## GaRhTi (No. 189)
DFT (r2SCAN) results
electron occupation of the 3d subshell per titanium atom: 2.8
band center ε_3d − E_F of occupied Ti states: -2.08 eV
electron occupation of the 4d subshell per rhodium atom: 8.3
band center ε_4d − E_F of occupied Rh states: -3.17 eV
electron occupation of the 4s subshell per gallium atom: 1.1
band center ε_4s − E_F of occupied Ga states: -7.18 eV

## Ni8N (Fm-3m), +0.5% uniaxial strain along [001]
PBEsol+DMFT results
largest local d moment surviving at long times in the paramagnet: 0.561 μB
largest instantaneous d-electron local moment: 1.060 μB
mass enhancement factor: 2.404

## crystalline Nb3Mg on amorphous ZrO2 with 2 O/nm² between them
DFT (r2SCAN) results
remark: a learned potential made the glass; this method failed its lab check
metal gate effective work function: 3.836 eV

## Fe3MnO16P4 (No. 31)
r2SCAN+U results
magnetization M: 0.04 μB per atom

## AgNiPt2 (No. 166), (10-11) surface, terminated by half a plane of Ag over Pt
DFT (r2SCAN) results
half the trace of the surface stress tensor (tensile positive): 2.0 N/m

## Bi2Po3, sheet, bilayer, 180° twist, Po above subsurface Po
TM results
E_vac − E_CBM: 4.41 eV

## Cs2GaScSe4 (No. 70)
r2SCAN+rVV10 results
electron occupation of the 4p subshell per selenium atom: 4.8
occupied Se 4p band center relative to the valence band maximum: -1.44 eV

## Br3LiMn (No. 11)
r2SCAN+U+rVV10 results
m_e*: 2.50 m_e

## AlNbO4 (No. 119), +2% isotropic strain within the (001) plane
HSE06+BSE results
binding energy of the first direct exciton: 0.528 eV
lowest bright exciton energy: 2.773 eV
n_BSE(589 nm): 2.297

## Ni2Pt (Fmm2)
DFT (r2SCAN) results
calculated band gap with SOC: 0.00 eV

## C2ILaO6 (No. 15)
DFT (r2SCAN) results
centroid of the La-projected phonon DOS: 128 1/cm
centroid of the C-projected phonon DOS: 989 1/cm
centroid of the I-projected phonon DOS: 106 1/cm
centroid of the O-projected phonon DOS: 491 1/cm

## tetragonal As2O5, germanium dopant on an arsenic site, at (0.1, 0.1, 0), Wyckoff 4a
r2SCAN with HSE06 band edges results
300 K emission peak width (FWHM) for capture of a CBM electron by the 0 charge state: 0.74 eV

## In3Sc2Zr3 (No. 47)
DFT (r2SCAN) results
electron occupation of the 5p subshell per indium atom: 2.4
band center ε_5p − E_F of occupied In states: -2.47 eV

## S3V2 (No. 2)
DFT (r2SCAN) results
DOS at the Fermi level: 0.21 per eV per atom

## HKPSe3 (No. 12)
r2SCAN+rVV10 results
shortest H–Se bond length: 1.76 Å
shortest P–Se bond length: 2.13 Å
shortest K–Se bond length: 3.37 Å

## Ti2WZn (P4/mmm)
DFT (r2SCAN) results
imaginary part of the dielectric constant due to interband transitions at 3 eV: 17
imaginary part of the dielectric constant due to interband transitions at 5 eV: 12